DFT results

According to r2SCAN+rVV10, In3SbSe2 (I4/mmm, #139) has a cell volume V (12 atoms) of 308.2 Å³. According to MACE-MPA-0 (machine-learned potential), Fe2Co (I4/mmm, #139) has a cell volume V of 70.28 Å³ and a number of formula units Z of 2. At the HSE level, HfZr2PtAuNiAl3 (Imm2, #44) shows a cell volume V of 620.9 Å³ and a number of atoms in the cell of 36. According to SevenNet-0 (machine-learned potential), ZrSiO4 (I41/amd) has a cell volume V of 271.8 Å³ and a number of atoms in the cell of 24. At the r²SCAN level, TlAgF6 (R-3, #148) shows a cell volume V (hexagonal axes) of 346.6 Å³ and a number of formula units Z of 3. According to GGA-PBEsol, Ga3InAs2Sb2 (Pmm2, #25) has a cell volume V of 216.1 Å³, a number of formula units Z of 1 and a volume per atom of 27.01 Å³. At the GGA-PBEsol level, NaLiTaNbS6 (R3) shows a cell volume V (hexagonal axes) of 595.8 Å³ and a number of formula units Z of 3. At the r2SCAN+rVV10 level, Y2MnTe4 (Fd-3m) shows a cell volume V of 1901 Å³ and a number of atoms in the cell of 56. At the r²SCAN level, Cu2AsTe (Pmm2) shows a cell volume V (Z = 1) of 81.00 Å³. According to r²SCAN, GdPd4Ag (F-43m, #216) has a cell volume V (Z = 4) of 423.1 Å³. According to SOGGA11, Hf2TiBi (Cmcm, #63) has a cell volume V of 372.3 Å³, a number of formula units Z of 4 and a volume per atom of 23.27 Å³. According to r²SCAN, Re3Si (Pm-3n) has a cell volume V of 113.3 Å³ and a number of formula units Z of 2. According to MS2, Sc3InN4 (Pm-3m, #221) has a cell volume V of 94.08 Å³ and a number of formula units Z of 1. According to r2SCAN+U, Nd3FeO6 (Cmc21) has a cell volume V of 600.8 Å³ and a number of formula units Z of 4. At the GGA-PBE level, Li2SrGeS4 (I-42m, #121) shows a cell volume V of 342.1 Å³ and a number of formula units Z of 2. At the r²SCAN level, Zr6ZnTl (Pm-3, #200) shows a cell volume V of 173.0 Å³ and a number of atoms in the cell of 8. According to r²SCAN, URuIr2 (P4/mmm, #123) has a cell volume V (Z = 1) of 64.16 Å³. At the GGA-PBE level, BaLaMn2Sb4 (I4mm, #107) shows a cell volume V (Z = 2) of 451.9 Å³. According to r²SCAN, ZnScInS4 (Imma, #74) has a cell volume V (Z = 4) of 591.6 Å³. At the PET-OMAD-S+D3(BJ) (machine-learned potential) level, RbCdInCl6 (P312) shows a cell volume V of 261.6 Å³, a number of atoms in the cell of 9 and a volume per atom of 29.07 Å³. According to GGA-PBE, BiRuO3 (R3c, #161) has a cell volume V (hexagonal axes, Z = 6) of 370.4 Å³. According to HSE, InSbTe2 (P4/mmm, #123) has a cell volume V (Z = 1) of 121.6 Å³. At the r2SCAN+rVV10 level, Mg3Ga2As4 (C2, #5) shows a cell volume V (Z = 2) of 419.8 Å³. At the r²SCAN level, Li2CuP (P63/mmc, #194) shows a cell volume V of 107.3 Å³, a number of atoms in the cell of 8 and a volume per atom of 13.41 Å³.